Calculated properties

Q: What does DFT-r2SCAN give for SrNiPt2Ga4 in R-3m?
A: The partial DOS of Sr 4d states at EF per eV and Sr atom is 0.29, the partial DOS of Ni 3d states at EF per eV and Ni atom is 0.47, the partial DOS of Pt 5d states at EF per eV and Pt atom is 0.22, the partial DOS of Ga 4s states at EF per eV and Ga atom is 0.053 and the partial DOS of Ga 4p states at EF per eV and Ga atom is 0.23.

Task: estimate the DFT-r2SCAN result for Zr2Ni6Si in C2/m.
Answer: partial DOS of Zr 4d states at EF per eV and Zr atom 0.78, partial DOS of Ni 3d states at EF per eV and Ni atom 0.56 and partial DOS of Si 3p states at EF per eV and Si atom 0.28

Task: estimate the DFT-r2SCAN result for Sr3PdZn in P2_1/m.
Answer: partial DOS of Sr 4d states at EF per eV and Sr atom 0.88, partial DOS of Pd 4d states at EF per eV and Pd atom 0.11 and partial DOS of Zn 3d states at EF per eV and Zn atom 0.006

Q: What does DFT-r2SCAN give for Sc2FeAl4Si2 in I4/mmm?
A: The partial DOS of Sc 3d states at EF per eV and Sc atom is 0.65, the partial DOS of Fe 3d states at EF per eV and Fe atom is 0.63, the partial DOS of Al 3p states at EF per eV and Al atom is 0.24 and the partial DOS of Si 3p states at EF per eV and Si atom is 0.16.

Task: estimate the DFT-r2SCAN result for Mg6PdAg5 in P2/m.
Answer: partial DOS of Pd 4d states at EF per eV and Pd atom 0.13 and partial DOS of Ag 4d states at EF per eV and Ag atom 0.028

Q: What does DFT-r2SCAN give for Ba3Sr2InAl5 in P-6m2?
A: The partial DOS of Ba 5d states at EF per eV and Ba atom is 0.63, the partial DOS of Sr 4d states at EF per eV and Sr atom is 0.42, the partial DOS of In 5s states at EF per eV and In atom is 0.005, the partial DOS of In 5p states at EF per eV and In atom is 1.53 and the partial DOS of Al 3p states at EF per eV and Al atom is 0.37.

Task: estimate the DFT-r2SCAN result for Pd7Zn3 in C2/m.
Answer: partial DOS of Pd 4d states at EF per eV and Pd atom 0.41 and partial DOS of Zn 3d states at EF per eV and Zn atom 0.007

Q: What does DFT-r2SCAN give for YRhAgAu in Pmmm?
A: The partial DOS of Y 4d states at EF per eV and Y atom is 0.10, the partial DOS of Rh 4d states at EF per eV and Rh atom is 0.060, the partial DOS of Ag 4d states at EF per eV and Ag atom is 0.022 and the partial DOS of Au 5d states at EF per eV and Au atom is 0.019.

Q: What does DFT-r2SCAN give for LiPa5S8 in C2?
A: The partial DOS of Pa 6d states at EF per eV and Pa atom is 0.35, the partial DOS of Pa 5f states at EF per eV and Pa atom is 1.24 and the partial DOS of S 3p states at EF per eV and S atom is 0.037.

Task: estimate the DFT-r2SCAN result for LaCoAl in C2/m.
Answer: partial DOS of La 5d states at EF per eV and La atom 0.35, partial DOS of La 4f states at EF per eV and La atom 0.087, partial DOS of Co 3d states at EF per eV and Co atom 0.80 and partial DOS of Al 3p states at EF per eV and Al atom 0.50

Q: What does DFT-r2SCAN give for Ti5MoPt4 in P4/mmm?
A: The partial DOS of Ti 3d states at EF per eV and Ti atom is 1.31, the partial DOS of Mo 4d states at EF per eV and Mo atom is 0.68 and the partial DOS of Pt 5d states at EF per eV and Pt atom is 0.32.

Q: What does DFT-r2SCAN give for Nb2VSb in Ama2?
A: The partial DOS of Nb 4d states at EF per eV and Nb atom is 0.38, the partial DOS of V 3d states at EF per eV and V atom is 0.71, the partial DOS of Sb 5s states at EF per eV and Sb atom is 0.004 and the partial DOS of Sb 5p states at EF per eV and Sb atom is 0.028.

Task: estimate the DFT-r2SCAN result for V2FeRh in Pmma.
Answer: partial DOS of V 3d states at EF per eV and V atom 1.07, partial DOS of Fe 3d states at EF per eV and Fe atom 0.44 and partial DOS of Rh 4d states at EF per eV and Rh atom 0.41

Task: estimate the DFT-r2SCAN result for La4Ni2Pd in Cc.
Answer: partial DOS of La 5d states at EF per eV and La atom 0.89, partial DOS of La 4f states at EF per eV and La atom 0.091, partial DOS of Ni 3d states at EF per eV and Ni atom 0.25 and partial DOS of Pd 4d states at EF per eV and Pd atom 0.13

Task: estimate the DFT-r2SCAN result for Li8CdTl3 in Cm.
Answer: partial DOS of Cd 4d states at EF per eV and Cd atom 0.007, partial DOS of Tl 6s states at EF per eV and Tl atom 0.046 and partial DOS of Tl 6p states at EF per eV and Tl atom 0.82

Q: What does DFT-r2SCAN give for hexagonal close-packed nickel?
A: The partial DOS of Ni 3d states at EF per eV and Ni atom is 1.45.

Task: estimate the DFT-r2SCAN result for GdYAl6 in P-6m2.
Answer: partial DOS of Gd 5d states at EF per eV and Gd atom 0.47, partial DOS of Gd 4f states at EF per eV and Gd atom 0.036, partial DOS of Y 4d states at EF per eV and Y atom 0.48 and partial DOS of Al 3p states at EF per eV and Al atom 0.20

Q: What does DFT-r2SCAN give for Pd12Pt3Zn in P4/mmm?
A: The partial DOS of Pd 4d states at EF per eV and Pd atom is 1.42, the partial DOS of Pt 5d states at EF per eV and Pt atom is 1.70 and the partial DOS of Zn 3d states at EF per eV and Zn atom is 0.010.

Q: What does r2SCAN+rVV10 give for Ca2SbAs2 in P4/mbm?
A: The partial DOS of Ca 3d states at EF per eV and Ca atom is 0.12, the partial DOS of Sb 5s states at EF per eV and Sb atom is 0.10, the partial DOS of Sb 5p states at EF per eV and Sb atom is 0.23, the partial DOS of As 4s states at EF per eV and As atom is 0.005 and the partial DOS of As 4p states at EF per eV and As atom is 0.37.

Q: What does DFT-r2SCAN give for Ni6Rh5Pt in Immm?
A: The partial DOS of Ni 3d states at EF per eV and Ni atom is 1.01, the partial DOS of Rh 4d states at EF per eV and Rh atom is 0.95 and the partial DOS of Pt 5d states at EF per eV and Pt atom is 0.66.

Task: estimate the DFT-r2SCAN result for Ta3CrGa2C2 in P3m1.
Answer: partial DOS of Ta 5d states at EF per eV and Ta atom 0.59, partial DOS of Cr 3d states at EF per eV and Cr atom 0.63, partial DOS of Ga 4s states at EF per eV and Ga atom 0.008, partial DOS of Ga 4p states at EF per eV and Ga atom 0.11 and partial DOS of C 2p states at EF per eV and C atom 0.061

Task: estimate the DFT-r2SCAN result for MgHf4Zn in P4/mmm.
Answer: partial DOS of Hf 5d states at EF per eV and Hf atom 0.85 and partial DOS of Zn 3d states at EF per eV and Zn atom 0.019

Task: estimate the DFT-r2SCAN result for MgIrPdGa in Pmmm.
Answer: partial DOS of Ir 5d states at EF per eV and Ir atom 0.38, partial DOS of Pd 4d states at EF per eV and Pd atom 0.21, partial DOS of Ga 4s states at EF per eV and Ga atom 0.021 and partial DOS of Ga 4p states at EF per eV and Ga atom 0.26

Task: estimate the DFT-r2SCAN result for Zn6Ga in R-3.
Answer: partial DOS of Zn 3d states at EF per eV and Zn atom 0.006, partial DOS of Ga 4s states at EF per eV and Ga atom 0.095 and partial DOS of Ga 4p states at EF per eV and Ga atom 0.37